V6RuCo (Pm-3) / PET-OMat-S (machine-learned potential) / unit-cell volume (8 atoms): 104.8 Å³